compound, space group, system, measured, method, calculated bandgap energy [eV]
ordered HgTe0.25S0.75, Pmn21, -, -, GW (G₀W₀@HSE06), 0.3
InGaSn3 intermetallic, P21/m, -, -, hybrid DFT (HSE06), 0.0
AlGa5Si6P6, Cm, -, -, DFT (LDA), 1.0
Cs2NaIrCl6 (cesium sodium iridium chloride), Fm-3m, on the lattice of Cs2AgIrCl6, -, hybrid DFT (HSE06), 3.1
Sb3AsTe6, P21/m, -, -, r2SCAN+rVV10, 0.2
SrAl2As2O7, R-3c, -, -, DFT (r2SCAN), 4.8
Tl2CaThTe4 (thallium calcium thorium telluride), P2/m, -, -, hybrid DFT (HSE06), 1.1
tungsten monosulfide, P-6m2, -, -, hybrid DFT (HSE06), 0.0
C22H20B2F8N4, P-1, -, -, hybrid DFT (HSE06), 3.5
neptunium(IV) selenite, P21/c, -, -, hybrid DFT (HSE06), 3.5
ZnSnSeTe, P3m1, on the lattice of CdSnSeTe, -, HSEsol, 0.2
WTe16Se7O56, Cm, -, -, HSE06+D3, 4.6
SrCaAuAs, F-43m, -, -, TASK, 1.1
Ti3O2N2, Pmmm, -, -, DFT (r2SCAN), 0.0
Cu3GaTe4 (copper gallium telluride), Pmn21, -, -, hybrid DFT (HSE06), 0.0
La2PtAgZn4 intermetallic, Amm2, -, -, hybrid DFT (HSE06), 0.0
SrZn(OH)4·H2O, P-1, -, -, hybrid DFT (HSE06), 5.6
Ga2Se2Te, I41md, -4.5% biaxial strain in the (110) plane, -, r2SCANh, 2.4
KCaAcBr6, P-31c, -, -, r2SCAN+rVV10, 5.2
CuNbO3, P21/c, +0.8% biaxial strain in the (100) plane, unstrained CuNbO3 (phase not stated): band gap 2.0 eV (approximate), mBEEF, 0.8
Hf0.733Zr0.267S3, P21/m, random alloy, -, hybrid DFT (HSE06), 2.0
argyrodite Ag7PS6, -, -, -, hybrid DFT (HSE06), 2.0
LiNbO3-type manganese metastannate, -, -, -, r2SCAN+U, 1.2
CrTiVO6 (chromium titanium vanadium oxide), P42nm, -, -, r2SCAN+U, 0.7